When Y vacancy in Sr2YAg5S6 (space group C2/m) is calculated with r2SCAN with HSE06 band edges (remark: further charges may be stable), the zero phonon line (electron capture at charge +1) is 1.43 eV, the relaxation energy (electron capture at charge +1) is 1.61 eV, the mean phonon energy (electron capture at charge +1) is 20 meV, the lower bound on the Huang Rhys factor (electron capture at charge +1) is 81.1 and the classical barrier to nonradiative capture (electron capture at charge +1) is 0.00 eV.

We ran r2SCAN with HSE06 band edges on C at the Ga position in half-Heusler TaPtGa (remark: further charges may be stable) and found that its zero phonon line (hole capture at charge -2) is 0.95 eV, its relaxation energy (hole capture at charge -2) is 0.06 eV, its emission peak if radiative (hole capture at charge -2) is 0.89 eV and its emission width at 300 K (hole capture at charge -2) is 0.14 eV.

When Te vacancy in SrLaSbTe (space group R3m) is calculated with r2SCAN+rVV10 with HSE06 band edges (remark: further charges may be stable), the zero phonon line (electron capture at charge +2) is 0.47 eV, the relaxation energy (electron capture at charge +2) is 0.23 eV, the mean phonon energy (electron capture at charge +2) is 13 meV, the lower bound on the Huang Rhys factor (electron capture at charge +2) is 18.4 and the classical barrier to nonradiative capture (electron capture at charge +2) is 0.06 eV.

When an Al-site vacancy in Al₂Te₅ (space group C2/m) is calculated with r2SCAN+rVV10 with HSE06 band edges (remark: further charges may be stable), the zero phonon line (electron capture at charge -1) is 0.92 eV, the relaxation energy (electron capture at charge -1) is 0.62 eV, the mean phonon energy (electron capture at charge -1) is 14 meV, the lower bound on the Huang Rhys factor (electron capture at charge -1) is 46.0 and the classical barrier to nonradiative capture (electron capture at charge -1) is 0.04 eV.

When Li at the Be position in BeCN₂ (space group I4̄2d) is calculated with r2SCAN with HSE06 band edges (remark: further charges may be stable), the zero phonon line (electron capture at charge 0) is 4.47 eV, the relaxation energy (electron capture at charge 0) is 0.93 eV, the mean phonon energy (electron capture at charge 0) is 79 meV, the lower bound on the Huang Rhys factor (electron capture at charge 0) is 11.8, the classical barrier to nonradiative capture (electron capture at charge 0) is 3.35 eV and the emission peak if radiative (electron capture at charge 0) is 3.54 eV.

We ran r2SCAN with HSE06 band edges on a native Y interstitial in alpha-Y₂TiO₅ (remark: further charges may be stable) and found that its zero phonon line (hole capture at charge +2) is 3.65 eV, its relaxation energy (hole capture at charge +2) is 0.85 eV, its emission peak if radiative (hole capture at charge +2) is 2.81 eV and its emission width at 300 K (hole capture at charge +2) is 0.63 eV.

When Cl at the As position in gallium monoarsenide (GaAs) is calculated with r2SCAN with HSE06 band edges (remark: further charges may be stable), the zero phonon line (hole capture at charge 0) is 0.94 eV and the classical barrier to nonradiative capture (hole capture at charge 0) is 0.00 eV.

When F at the O position in BaMgTe₂O₇ (space group Ama2) (Wyckoff position 8c at (0.01, 0.34, 0.81)) is calculated with r2SCAN with HSE06 band edges, the zero phonon line (hole capture at charge -1) is 2.30 eV, the relaxation energy (hole capture at charge -1) is 1.03 eV, the mean phonon energy (hole capture at charge -1) is 49 meV, the lower bound on the Huang Rhys factor (hole capture at charge -1) is 20.8, the classical barrier to nonradiative capture (hole capture at charge -1) is 0.40 eV and the emission peak if radiative (hole capture at charge -1) is 1.27 eV.

When S vacancy in Er3CuSnS7 (space group P63) (site 6c at 0.08 0.56 0.25) is calculated with r2SCAN with HSE06 band edges (remark: further charges may be stable), the zero phonon line (electron capture at charge +2) is 1.46 eV and the classical barrier to nonradiative capture (electron capture at charge +2) is 0.01 eV.

When Zr at the Y position in tetragonal yttrium oxide fluoride is calculated with r2SCAN with HSE06 band edges, the zero phonon line (hole capture at charge 0) is 5.12 eV, the relaxation energy (hole capture at charge 0) is 1.28 eV, the mean phonon energy (hole capture at charge 0) is 64 meV, the lower bound on the Huang Rhys factor (hole capture at charge 0) is 20.0, the classical barrier to nonradiative capture (hole capture at charge 0) is 2.90 eV and the emission peak if radiative (hole capture at charge 0) is 3.85 eV.

When interstitial H in LiCuCO3 (space group P21/c) is calculated with r2SCAN with HSE06 band edges, the zero phonon line (hole capture at charge -1) is 2.02 eV, the relaxation energy (hole capture at charge -1) is 1.07 eV, the emission peak if radiative (hole capture at charge -1) is 0.95 eV and the emission width at 300 K (hole capture at charge -1) is 0.59 eV.

When a native Si interstitial in barium tetragermanate-type BaSi₄O₉ (space group P321) is calculated with r2SCAN with HSE06 band edges, the zero phonon line (hole capture at charge +3) is 3.84 eV, the relaxation energy (hole capture at charge +3) is 2.57 eV, the mean phonon energy (hole capture at charge +3) is 62 meV, the lower bound on the Huang Rhys factor (hole capture at charge +3) is 41.7 and the emission peak if radiative (hole capture at charge +3) is 1.27 eV.

We ran r2SCAN with HSE06 band edges on Sb on Sn's site in YSnF7 (space group P21/c) and found that its zero phonon line (hole capture at charge -1) is 5.14 eV, its relaxation energy (hole capture at charge -1) is 1.83 eV, its mean phonon energy (hole capture at charge -1) is 60 meV, its lower bound on the Huang Rhys factor (hole capture at charge -1) is 30.4, its classical barrier to nonradiative capture (hole capture at charge -1) is 1.49 eV and its emission peak if radiative (hole capture at charge -1) is 3.31 eV.

When an O-site vacancy in Y₂MoO₃(SeO₃)₃ (space group P1̄) (Wyckoff site 2i, x = 0.04, y = 0.19, z = 0.39) is calculated with r2SCAN with HSE06 band edges (remark: further charges may be stable), the zero phonon line (hole capture at charge 0) is 2.14 eV, the relaxation energy (hole capture at charge 0) is 0.86 eV, the mean phonon energy (hole capture at charge 0) is 65 meV, the lower bound on the Huang Rhys factor (hole capture at charge 0) is 13.3, the classical barrier to nonradiative capture (hole capture at charge 0) is 0.47 eV and the emission peak if radiative (hole capture at charge 0) is 1.27 eV.

When Eu at the Ca position in Ca₂LaNbO₆ (space group R3) (on the 3a site, fractional coordinates 0, 0, 0) is calculated with r2SCAN with HSE06 band edges, the zero phonon line (hole capture at charge 0) is 3.16 eV, the relaxation energy (hole capture at charge 0) is 0.82 eV, the mean phonon energy (hole capture at charge 0) is 58 meV, the lower bound on the Huang Rhys factor (hole capture at charge 0) is 14.3, the classical barrier to nonradiative capture (hole capture at charge 0) is 1.66 eV and the emission peak if radiative (hole capture at charge 0) is 2.33 eV.

We ran r2SCAN+rVV10 with HSE06 band edges on Ni at the Mg position in Mg₄TeSe₂S (space group P4̄m2) (2g site at (0, 0.5, 0.15)) and found that its zero phonon line (hole capture at charge -1) is 2.06 eV, its relaxation energy (hole capture at charge -1) is 0.25 eV, its mean phonon energy (hole capture at charge -1) is 35 meV, its lower bound on the Huang Rhys factor (hole capture at charge -1) is 7.1, its classical barrier to nonradiative capture (hole capture at charge -1) is 3.34 eV and its emission peak if radiative (hole capture at charge -1) is 1.81 eV.

When a native Na interstitial in Rb₂Na₃ReO₆ (space group C2/m) is calculated with r2SCAN with HSE06 band edges (remark: further charges may be stable), the zero phonon line (hole capture at charge 0) is 2.47 eV, the relaxation energy (hole capture at charge 0) is 0.82 eV, the mean phonon energy (hole capture at charge 0) is 75 meV, the lower bound on the Huang Rhys factor (hole capture at charge 0) is 10.9, the classical barrier to nonradiative capture (hole capture at charge 0) is 0.83 eV and the emission peak if radiative (hole capture at charge 0) is 1.65 eV.

We ran r2SCAN with HSE06 band edges on O at the S position in Bi₄Cu₄S₉ (space group Pnma) (Wyckoff position 4c at (0.03, 0.25, 0.88)) and found that its zero phonon line (hole capture at charge -2) is 1.23 eV, its relaxation energy (hole capture at charge -2) is 0.64 eV, its emission peak if radiative (hole capture at charge -2) is 0.59 eV and its emission width at 300 K (hole capture at charge -2) is 0.43 eV.

When Ge at the As position in LiBaAs (space group P6̄m2) is calculated with r2SCAN+rVV10 with HSE06 band edges, the zero phonon line (hole capture at charge -1) is 0.65 eV, the relaxation energy (hole capture at charge -1) is 0.21 eV, the mean phonon energy (hole capture at charge -1) is 23 meV, the lower bound on the Huang Rhys factor (hole capture at charge -1) is 9.1, the classical barrier to nonradiative capture (hole capture at charge -1) is 0.22 eV and the emission peak if radiative (hole capture at charge -1) is 0.43 eV.

When Cr at the Ge position in tetragonal garnet calcium metagermanate (on the 4a site, fractional coordinates 0, 0.25, 0.12) is calculated with r2SCAN with HSE06 band edges (remark: further charges may be stable), the zero phonon line (electron capture at charge +2) is 2.76 eV, the relaxation energy (electron capture at charge +2) is 1.03 eV, the mean phonon energy (electron capture at charge +2) is 88 meV, the lower bound on the Huang Rhys factor (electron capture at charge +2) is 11.7, the classical barrier to nonradiative capture (electron capture at charge +2) is 0.73 eV and the emission peak if radiative (electron capture at charge +2) is 1.73 eV.

We ran DD-RSH-CAM on C at the Y position in cubic yttrium sesquioxide (space group Ia3̄) (on the 24d position, fractional coordinates 0.28, 0, 0.25) and found that its zero phonon line (hole capture at charge -2) is 6.36 eV, its relaxation energy (hole capture at charge -2) is 1.62 eV, its mean phonon energy (hole capture at charge -2) is 103 meV, its lower bound on the Huang Rhys factor (hole capture at charge -2) is 15.7, its classical barrier to nonradiative capture (hole capture at charge -2) is 3.47 eV and its emission peak if radiative (hole capture at charge -2) is 4.74 eV.

When a Mg-site vacancy in barium magnesium carbonate (BaMg(CO₃)₂) (space group R3̄) is calculated with r2SCAN with HSE06 band edges, the zero phonon line (electron capture at charge -1) is 4.30 eV, the relaxation energy (electron capture at charge -1) is 1.53 eV, the mean phonon energy (electron capture at charge -1) is 91 meV, the classical barrier to nonradiative capture (electron capture at charge -1) is 1.25 eV, the emission peak if radiative (electron capture at charge -1) is 2.77 eV and the emission width at 300 K (electron capture at charge -1) is 0.91 eV.

We ran r2SCAN with HSE06 band edges on Mg at the Y position in Y(CN₂)F (space group P2₁/m) (remark: further charges may be stable) and found that its zero phonon line (electron capture at charge 0) is 3.69 eV, its relaxation energy (electron capture at charge 0) is 0.85 eV, its mean phonon energy (electron capture at charge 0) is 58 meV, its lower bound on the Huang Rhys factor (electron capture at charge 0) is 14.8, its classical barrier to nonradiative capture (electron capture at charge 0) is 2.36 eV and its emission peak if radiative (electron capture at charge 0) is 2.84 eV.

We ran r2SCAN with HSE06 band edges on N at the O position in BiGaTeO₆ (space group P312) (remark: further charges may be stable) and found that its zero phonon line (electron capture at charge 0) is 2.44 eV and its mean phonon energy (electron capture at charge 0) is 48 meV.

When an O-site vacancy in brannerite-type cadmium metavanadate (Wyckoff site 4i, x = 0.33, y = 0, z = 0.87) is calculated with r2SCAN with HSE06 band edges (remark: further charges may be stable), the zero phonon line (hole capture at charge +1) is 2.21 eV, the relaxation energy (hole capture at charge +1) is 0.46 eV, the mean phonon energy (hole capture at charge +1) is 90 meV, the lower bound on the Huang Rhys factor (hole capture at charge +1) is 5.1, the classical barrier to nonradiative capture (hole capture at charge +1) is 1.66 eV and the emission peak if radiative (hole capture at charge +1) is 1.75 eV.

We ran r2SCAN with HSE06 band edges on an In-site vacancy in indium pyrosilicate (In₂Si₂O₇) (space group C2/m) and found that its zero phonon line (electron capture at charge -2) is 1.61 eV, its relaxation energy (electron capture at charge -2) is 1.25 eV, its mean phonon energy (electron capture at charge -2) is 74 meV, its lower bound on the Huang Rhys factor (electron capture at charge -2) is 16.9 and its classical barrier to nonradiative capture (electron capture at charge -2) is 0.03 eV.

When antisite Zn on the K sublattice in K₃Zn₂F₇ (space group I4/mmm) (on the 4e position, fractional coordinates 0, 0, 0.18) is calculated with r2SCAN with HSE06 band edges, the zero phonon line (hole capture at charge -1) is 4.35 eV, the relaxation energy (hole capture at charge -1) is 1.79 eV, the mean phonon energy (hole capture at charge -1) is 30 meV, the lower bound on the Huang Rhys factor (hole capture at charge -1) is 59.7, the classical barrier to nonradiative capture (hole capture at charge -1) is 0.92 eV and the emission peak if radiative (hole capture at charge -1) is 2.56 eV.

We ran r2SCAN with HSE06 band edges on an O-site vacancy in CaGe₂O₅ (space group P1̄) (Wyckoff site 2i, x = 0.07, y = 0.93, z = 0.25) (remark: further charges may be stable) and found that its zero phonon line (hole capture at charge 0) is 2.81 eV, its relaxation energy (hole capture at charge 0) is 1.45 eV, its mean phonon energy (hole capture at charge 0) is 51 meV, its lower bound on the Huang Rhys factor (hole capture at charge 0) is 28.4, its classical barrier to nonradiative capture (hole capture at charge 0) is 0.32 eV and its emission peak if radiative (hole capture at charge 0) is 1.36 eV.

When antisite Si on the C sublattice in 4H-carborundum (on the 2a site, fractional coordinates 0, 0, 0.19) is calculated with DD-RSH-CAM (remark: further charges may be stable), the zero phonon line (electron capture at charge +1) is 2.87 eV, the relaxation energy (electron capture at charge +1) is 0.37 eV, the mean phonon energy (electron capture at charge +1) is 87 meV, the lower bound on the Huang Rhys factor (electron capture at charge +1) is 4.2, the classical barrier to nonradiative capture (electron capture at charge +1) is 4.29 eV and the emission peak if radiative (electron capture at charge +1) is 2.50 eV.

We ran r2SCAN with HSE06 band edges on Mn on Mg's site in SrMgP3O2N5 (space group P21/c) and found that its zero phonon line (electron capture at charge +1) is 4.16 eV, its relaxation energy (electron capture at charge +1) is 1.08 eV, its mean phonon energy (electron capture at charge +1) is 84 meV, its lower bound on the Huang Rhys factor (electron capture at charge +1) is 12.8, its classical barrier to nonradiative capture (electron capture at charge +1) is 2.21 eV and its emission peak if radiative (electron capture at charge +1) is 3.08 eV.

When antisite Li on the K sublattice in K₂LiGaF₆ (space group Fm3̄m) is calculated with r2SCAN with HSE06 band edges, the zero phonon line (electron capture at charge +1) is 7.28 eV, the relaxation energy (electron capture at charge +1) is 3.72 eV, the mean phonon energy (electron capture at charge +1) is 39 meV, the lower bound on the Huang Rhys factor (electron capture at charge +1) is 95.9, the classical barrier to nonradiative capture (electron capture at charge +1) is 0.85 eV and the emission peak if radiative (electron capture at charge +1) is 3.56 eV.

We ran r2SCAN with HSE06 band edges on P at the Si position in MgCdSi₂As₄ (space group I4̄) (Wyck. 2d, x/a = 0, y/b = 0.5, z/c = 0.75) (remark: further charges may be stable) and found that its zero phonon line (hole capture at charge -1) is 1.34 eV, its relaxation energy (hole capture at charge -1) is 1.00 eV, its mean phonon energy (hole capture at charge -1) is 8 meV, its lower bound on the Huang Rhys factor (hole capture at charge -1) is 117.4 and its classical barrier to nonradiative capture (hole capture at charge -1) is 0.03 eV.